{"formula": "trigonal Ga2S3", "sg": "P-31m", "xc": "rev-vdW-DF2", "ρ_calc [g/cm3]": 3.72, "formation energy with respect to competing phases [meV/atom]": 46, "observed": "Ga2S3 (monoclinic, Cc): density 3.7 g/cm³ (298 K)"}